compound; symmetry; system; functional; remark; result; lab value
RhAg2Zn3; Cmmm; -; DFT (r2SCAN); -; "energy above the convex hull 67 meV atom⁻¹; crystal binding energy relative to isolated atoms 2.79 eV atom⁻¹; density of states at the Fermi level 0.27 per eV per atom; Sommerfeld parameter γ from the bare DOS at EF 3.84 mJ/(mol K²); density 9.63 g/cc"; -
Ba2ZnGeN; P21/m; -; r2SCAN+rVV10; -; "energy above the convex hull 62 meV atom⁻¹; crystal binding energy relative to isolated atoms 3.60 eV atom⁻¹; density of states at the Fermi level 0.37 per eV per atom; Sommerfeld parameter γ from the bare DOS at EF 4.35 mJ/(mol K²); density 5.37 g/cc"; -
non-crystalline (Nb2O5)0.342(TiO2)0.658; -; -; r2SCAN+rVV10; a learned potential made the glass; "vibrational entropy at 300 K 2.20 k_B per atom; energy of zero-point motion 73.0 meV atom⁻¹"; -
CoNi2Cu2; I4mm; -; PBEsol+DMFT; -; electronic specific heat coefficient Cel/T 74.10 mJ/(mol K²); -
Fe3TiSi2; P-3m1; -; DFT (r2SCAN); -; "average linear thermal expansion coefficient at 300 K 6.938 ×10⁻⁶ K⁻¹; Grüneisen coefficient at a temperature of 300 K 1.690; isobaric heat capacity Cp at T = 300 K 125.88 J/(mol K)"; -
Co2Pt3Ni2; I4mm; -1.2% [110] uniaxial strain; PBEsol+DMFT; -; electronic specific heat coefficient Cel/T 126.14 mJ/(mol K²); -
BAM (MgAlB14); -; -; DFT (r2SCAN); -; "energy above the convex hull 28 meV atom⁻¹; crystal binding energy relative to isolated atoms 5.85 eV atom⁻¹; density of states at the Fermi level 0.07 per eV per atom; Sommerfeld parameter γ from the bare DOS at EF 2.7 mJ/(mol K²); density 2.73 g/cc"; density = 2.64 g/cm³ (orthorhombic, polycrystal, water displacement)
Ni4Pt5Ag; P4/mmm; -; DFT (r2SCAN); -; "energy above the convex hull 16 meV atom⁻¹; crystal binding energy relative to isolated atoms 5.09 eV atom⁻¹; density of states at the Fermi level 0.85 per eV per atom; Sommerfeld parameter γ from the bare DOS at EF 20.0 mJ/(mol K²); density 15.93 g/cc; ΔEf with SOC -0.095 eV atom⁻¹"; -
Gd5Si3C; P63/mcm; -; DFT (r2SCAN); -; "energy above the convex hull 80 meV atom⁻¹; crystal binding energy relative to isolated atoms 5.26 eV atom⁻¹; density of states at the Fermi level 0.61 per eV per atom; Sommerfeld parameter γ from the bare DOS at EF 12.96 mJ/(mol K²); density 7.11 g/cc"; -
rock-salt LaSe; -; -; DFT (PBEsol); -; "average linear thermal expansion coefficient at 300 K 10.73 ×10⁻⁶ K⁻¹; Grüneisen coefficient at a temperature of 300 K 1.683; isobaric heat capacity Cp at T = 300 K 49.86 J/(mol K); 298.15 K entropy 79.64 J/(mol K)"; heat capacity = 11.757 cal/(mol K) (298 K), standard entropy = 19.4 cal/(mol K) (298 K)
Heusler NbCo2Al; Fm-3m; -; PBEsol+DMFT; -; electronic specific heat coefficient Cel/T 27.176 mJ/(mol K²); -
Sc2Pd3Ge2; C2/m; -; DFT (r2SCAN); -; "energy above the convex hull 89 meV atom⁻¹; crystal binding energy relative to isolated atoms 4.85 eV atom⁻¹; density of states at the Fermi level 0.38 per eV per atom; Sommerfeld parameter γ from the bare DOS at EF 6.30 mJ/(mol K²); density 7.75 g/cc"; -
Fe6N; P-31m; -; PBEsol+DMFT; -; electronic specific heat coefficient Cel/T 105.35 mJ/(mol K²); -
La2YSb3; Immm; -; r2SCAN+rVV10; -; "energy above the convex hull 16 meV atom⁻¹; crystal binding energy relative to isolated atoms 5.00 eV atom⁻¹; density of states at the Fermi level 0.09 per eV per atom; Sommerfeld parameter γ from the bare DOS at EF 1.32 mJ/(mol K²); density 6.13 g/cc; ΔEf with SOC -1.471 eV atom⁻¹"; -
La2CoInO6; P21/c; -; r2SCAN+U; -; "S_vib at 50 K 15 J/(mol K); S_vib at 100 K 56 J/(mol K); S_vib at 200 K 143 J/(mol K); S_vib at 298 K 216 J/(mol K); S_vib at 600 K 370 J/(mol K); S_vib at 1000 K 492 J/(mol K)"; -
Sr4CaFe5O15; P4/m; -; r2SCAN+U; -; "energy above the convex hull 10 meV atom⁻¹; density of states at the Fermi level 0.10 per eV per atom; Sommerfeld parameter γ from the bare DOS at EF 5.8 mJ/(mol K²); density 5.35 g/cc"; -
delafossite PtCoO2; -; -; DFT (PBEsol); -; "lowest ω_opt(Γ) (< 0 if imaginary) 160.9 cm^-1; average linear thermal expansion coefficient at 300 K 5.481 ×10⁻⁶ K⁻¹; linear thermal expansion coefficient perpendicular to the c axis at 300 K 6.239 ×10⁻⁶ K⁻¹; c-axis coefficient of thermal expansion (CTE) at 300 K 3.965 ×10⁻⁶ K⁻¹; Grüneisen coefficient at a temperature of 300 K 1.462; isobaric heat capacity Cp at T = 300 K 71.56 J/(mol K)"; -
ReNiSn; F-43m; -; PBEsol+DMFT; -; electronic specific heat coefficient Cel/T 18.819 mJ/(mol K²); -
Pb2Se5; P1; -; r2SCAN+rVV10; -; "S_vib at 50 K 78.4 J/(mol K); S_vib at 100 K 163.8 J/(mol K); S_vib at 200 K 272.3 J/(mol K); S_vib at 298 K 338.8 J/(mol K); S_vib at 600 K 459.2 J/(mol K); S_vib at 1000 K 548.1 J/(mol K)"; -
WC-type MoN; P-6m2; +1.5% shear strain between [1-100] and [11-20]; PBEsol+DMFT; -; electronic specific heat coefficient Cel/T 3.014 mJ/(mol K²); -
Hf3MnB7; Cmcm; -; DFT (r2SCAN); -; "energy above the convex hull 83 meV atom⁻¹; crystal binding energy relative to isolated atoms 6.85 eV atom⁻¹; density of states at the Fermi level 0.20 per eV per atom; Sommerfeld parameter γ from the bare DOS at EF 5.2 mJ/(mol K²); density 10.34 g/cc; ΔEf with SOC -0.878 eV atom⁻¹"; -
Sc6MgNi2; Immm; -; DFT (r2SCAN); -; "energy above the convex hull 26 meV atom⁻¹; crystal binding energy relative to isolated atoms 4.12 eV atom⁻¹; density of states at the Fermi level 1.23 per eV per atom; Sommerfeld parameter γ from the bare DOS at EF 26.10 mJ/(mol K²); density 3.67 g/cc"; -
V2CrPtN; P4/mmm; -; DFT (r2SCAN); -; "energy above the convex hull 57 meV atom⁻¹; crystal binding energy relative to isolated atoms 5.45 eV atom⁻¹; density of states at the Fermi level 0.69 per eV per atom; Sommerfeld parameter γ from the bare DOS at EF 8.10 mJ/(mol K²); density 9.87 g/cc; ΔEf with SOC -0.788 eV atom⁻¹"; -
Hf2VSe4Te2; P3m1; on the lattice of Hf2SnSe4Te2; PBEsol+DMFT; doubtful: the k-mesh, or the interpolation on it, may be too coarse; electronic specific heat coefficient Cel/T 77.562 mJ/(mol K²); -